Simulation summary

MgAgGa (P-62m, No. 189)
functional: DFT (r2SCAN)
remark: metallic, and in good metals electrons carry most of the heat
B/G: 2.19
vl: 4.32 km s⁻¹
S-wave velocity VS: 2.30 km s⁻¹
mean acoustic wave velocity: 2.57 km s⁻¹
TD: 294 K
minimum lattice thermal conductivity: 0.73 W/m·K

Co7Si (Fm-3m, No. 225)
functional: DFT (r2SCAN)
remark: metallic, and in good metals electrons carry most of the heat
B/G: 2.40
vl: 6.14 km s⁻¹
S-wave velocity VS: 3.18 km s⁻¹
mean acoustic wave velocity: 3.56 km s⁻¹
TD: 479 K
minimum lattice thermal conductivity: 1.4 W/m·K

CuNiAlF6 (P-31c, No. 163)
functional: r2SCAN+U
B/G: 5.89
vl: 4.52 km s⁻¹
S-wave velocity VS: 1.68 km s⁻¹
mean acoustic wave velocity: 1.91 km s⁻¹
TD: 252 K
minimum lattice thermal conductivity: 0.87 W/m·K

YZrFe4Si4 (P4/mmm, No. 123)
functional: DFT (r2SCAN)
remark: metallic, and in good metals electrons carry most of the heat
B/G: 1.92
vl: 6.46 km s⁻¹
S-wave velocity VS: 3.58 km s⁻¹
mean acoustic wave velocity: 3.99 km s⁻¹
TD: 483 K
minimum lattice thermal conductivity: 1.3 W/m·K

CaMgPdGa2 (Imm2, No. 44)
functional: DFT (r2SCAN)
remark: metallic, and in good metals electrons carry most of the heat
B/G: 3.24
vl: 4.28 km s⁻¹
S-wave velocity VS: 2.00 km s⁻¹
mean acoustic wave velocity: 2.25 km s⁻¹
TD: 246 K
minimum lattice thermal conductivity: 0.62 W/m·K

Sr4MnN4 (Pnma)
functional: DFT (r2SCAN)
B/G: 1.81
vl: 4.69 km s⁻¹
S-wave velocity VS: 2.64 km s⁻¹
mean acoustic wave velocity: 2.94 km s⁻¹
TD: 326 K
minimum lattice thermal conductivity: 0.77 W/m·K

VCrPd6 (P4/mmm, No. 123)
functional: DFT (r2SCAN)
remark: metallic, and in good metals electrons carry most of the heat
B/G: 2.64
vl: 5.00 km s⁻¹
S-wave velocity VS: 2.51 km s⁻¹
mean acoustic wave velocity: 2.81 km s⁻¹
TD: 342 K
minimum lattice thermal conductivity: 0.93 W/m·K

RbBe4(BO3)3 (Pnma)
functional: DFT (r2SCAN)
B/G: 1.30
vl: 6.84 km s⁻¹
S-wave velocity VS: 4.21 km s⁻¹
mean acoustic wave velocity: 4.65 km s⁻¹
TD: 634 K
minimum lattice thermal conductivity: 1.8 W/m·K

CoPd2Se2 (Ibam, No. 72)
functional: DFT (r2SCAN)
remark: metallic, and in good metals electrons carry most of the heat
B/G: 2.43
vl: 4.35 km s⁻¹
S-wave velocity VS: 2.24 km s⁻¹
mean acoustic wave velocity: 2.51 km s⁻¹
TD: 297 K
minimum lattice thermal conductivity: 0.77 W/m·K

NiCu4Zn4 (I4/mmm)
functional: DFT (r2SCAN)
remark: metallic, and in good metals electrons carry most of the heat
B/G: 3.29
vl: 4.81 km s⁻¹
S-wave velocity VS: 2.23 km s⁻¹
mean acoustic wave velocity: 2.52 km s⁻¹
TD: 326 K
minimum lattice thermal conductivity: 0.98 W/m·K

NdCoGe (P4/nmm, No. 129)
functional: DFT (r2SCAN)
remark: metallic, and in good metals electrons carry most of the heat
B/G: 1.70
vl: 4.24 km s⁻¹
S-wave velocity VS: 2.43 km s⁻¹
mean acoustic wave velocity: 2.70 km s⁻¹
TD: 296 K
minimum lattice thermal conductivity: 0.68 W/m·K

Sc2Co3Ga (R-3m, No. 166)
functional: DFT (r2SCAN)
remark: metallic, and in good metals electrons carry most of the heat
B/G: 2.05
vl: 5.66 km s⁻¹
S-wave velocity VS: 3.08 km s⁻¹
mean acoustic wave velocity: 3.43 km s⁻¹
TD: 419 K
minimum lattice thermal conductivity: 1.1 W/m·K

HfZrNiSi2 (C2/m, No. 12)
functional: DFT (r2SCAN)
remark: metallic, and in good metals electrons carry most of the heat
B/G: 1.99
vl: 5.91 km s⁻¹
S-wave velocity VS: 3.24 km s⁻¹
mean acoustic wave velocity: 3.61 km s⁻¹
TD: 429 K
minimum lattice thermal conductivity: 1.1 W/m·K

Y5NiRu4 (P4/mmm, No. 123)
functional: DFT (r2SCAN)
remark: metallic, and in good metals electrons carry most of the heat
B/G: 2.29
vl: 4.79 km s⁻¹
S-wave velocity VS: 2.52 km s⁻¹
mean acoustic wave velocity: 2.81 km s⁻¹
TD: 312 K
minimum lattice thermal conductivity: 0.76 W/m·K

Na3Ba2B6O12F (P63/m, No. 176)
functional: DFT (r2SCAN)
B/G: 2.97
vl: 4.86 km s⁻¹
S-wave velocity VS: 2.34 km s⁻¹
mean acoustic wave velocity: 2.63 km s⁻¹
TD: 339 K
minimum lattice thermal conductivity: 0.99 W/m·K

La8PdGa2 (C2/m)
functional: DFT (r2SCAN)
remark: metallic, and in good metals electrons carry most of the heat
B/G: 2.64
vl: 2.97 km s⁻¹
S-wave velocity VS: 1.49 km s⁻¹
mean acoustic wave velocity: 1.67 km s⁻¹
TD: 159 K
minimum lattice thermal conductivity: 0.34 W/m·K